{"compound": "cubic spinel In₂ZnO₄", "method": "r2SCAN", "unit cell volume [Å³]": 711.8, "number of formula units Z": 8, "volume per atom [Å³]": 12.71}
{"compound": "V2Re3Ru2Al3", "space_group": "P4/mmm", "method": "r2SCAN", "unit cell volume [Å³]": 136.5, "number of atoms in the cell": 10, "volume per atom [Å³]": 13.65}
{"compound": "MgBaSi", "space_group": "Pnma, No. 62", "method": "r2SCAN", "unit cell volume [Å³]": 334.8, "number of formula units Z": 4}
{"compound": "NiFe₃Mn", "space_group": "I4mm, No. 107", "method": "PBEsol", "unit cell volume (Z = 2) [Å³]": 108.4, "volume per atom [Å³]": 10.84}
{"compound": "InPN₂O", "space_group": "Cm, No. 8", "method": "revPBE", "unit cell volume [Å³]": 280.8, "number of formula units Z": 4}
{"compound": "vacancy-ordered double perovskite SnCs₂Cl₆", "method": "MACE-MPA-0 (machine-learned potential)", "unit cell volume (Z = 4) [Å³]": 1247}
{"compound": "RuHf₃", "space_group": "Immm, No. 71", "method": "HSE06", "unit cell volume [Å³]": 157.2, "number of atoms in the cell": 8}
{"compound": "RbSe", "space_group": "P6̄2m, No. 189", "method": "vdW-DF2", "unit cell volume (12 atoms) [Å³]": 501.1, "volume per atom [Å³]": 41.76}
{"compound": "Al₆Li₅H₄", "space_group": "R3̄m, No. 166", "method": "r2SCAN+rVV10", "unit cell volume (hexagonal axes, Z = 3) [Å³]": 528.8}
{"compound": "antifluorite Li2Te", "space_group": "Fm-3m", "method": "PBEsol", "unit cell volume (12 atoms) [Å³]": 267.8}
{"compound": "In₉BiNi₅", "space_group": "P31m, No. 157", "method": "r2SCAN", "unit cell volume (15 atoms) [Å³]": 298.6}
{"compound": "Ca2TiReO6", "space_group": "P21/c", "method": "r2SCAN", "unit cell volume (20 atoms) [Å³]": 228.6}
{"compound": "Al₃CuNi₂Y₃", "space_group": "P6̄2m, No. 189", "method": "r2SCAN", "unit cell volume [Å³]": 164.8, "number of atoms in the cell": 9, "volume per atom [Å³]": 18.31}
{"compound": "AgAu2Zn4", "space_group": "R-3m", "method": "r2SCAN", "unit cell volume (hexagonal axes) [Å³]": 348.0, "number of atoms in the cell": 21, "volume per atom [Å³]": 16.57}
{"compound": "As4S3Se3", "space_group": "Cm", "method": "MACE-MPA-0+D3(BJ) (machine-learned potential)", "unit cell volume [Å³]": 463.9, "number of atoms in the cell": 20, "volume per atom [Å³]": 23.20}
{"compound": "ZrThSc₃CN₄", "space_group": "Cm, No. 8", "method": "r2SCAN", "unit cell volume [Å³]": 263.0, "number of formula units Z": 2}
{"compound": "defect chalcopyrite In₂ZnTe₄", "method": "revTPSS", "unit cell volume (14 atoms) [Å³]": 472.9, "volume per atom [Å³]": 33.78}
{"compound": "Cd5SeTe4", "space_group": "R3m", "method": "PBEsol", "unit cell volume (hexagonal axes) [Å³]": 992.8, "number of formula units Z": 3}
{"compound": "PbCuSr", "space_group": "I4₁md, No. 109", "method": "MS0", "unit cell volume (12 atoms) [Å³]": 331.5}
{"compound": "Ga₂Rh₂La", "space_group": "P4/nmm, No. 129", "method": "PBEsol", "unit cell volume [Å³]": 184.0, "number of atoms in the cell": 10}
{"compound": "Co₅Mn₃", "space_group": "Pmm2, No. 25", "method": "MACE-MPA-0 (machine-learned potential)", "unit cell volume (8 atoms) [Å³]": 85.13}
{"compound": "SnMg₂SiAs₄", "space_group": "I4̄, No. 82", "method": "r2SCAN+D3(BJ)-ATM", "unit cell volume [Å³]": 402.5, "number of atoms in the cell": 16}
{"compound": "SnMgKRbS₄", "space_group": "I222, No. 23", "method": "r2SCAN", "unit cell volume [Å³]": 418.6, "number of atoms in the cell": 16, "volume per atom [Å³]": 26.16}
{"compound": "SnIn", "space_group": "Cmme, No. 67", "method": "rev-vdW-DF2", "unit cell volume (8 atoms) [Å³]": 228.3}